First-principles data

1. AuY<sub>4</sub>C<sub>2</sub>Sb (space group No. 187): r2SCAN ε<sub>2</sub>^inter(3 eV) 8.4, ε<sub>2</sub>^inter(5 eV) 6.1
2. NbCuS<sub>3</sub> (space group No. 63): r2SCAN ε<sub>2</sub>^inter(3 eV) 16, ε<sub>2</sub>^inter(5 eV) 8.4
3. AuTeSe (space group P2/c): r²SCAN+rVV10 ε<sub>2</sub>^inter(3 eV) 9.3, ε<sub>2</sub>^inter(5 eV) 6.1
4. In<sub>3</sub>Rh<sub>2</sub>Y<sub>2</sub> (space group No. 12): r2SCAN ε<sub>2</sub>^inter(3 eV) 13, ε<sub>2</sub>^inter(5 eV) 8.1